Simulation summary

compound  space group  theory  remark  result
FeCoB  Pbcm  LAK  another spin order may be lower  net magnetic moment 3.91 μB per formula unit
Na2ZnVO4  P-6m2  PW91  -  net magnetic moment 0.22 μB per formula unit
MnAu4  I4/m  DFT (LDA)  -  net moment 4.03 μB/formula unit
Ba3SrO4  Pmmm  DFT-r2SCAN  -  magnetic moment 0.00 μB/formula unit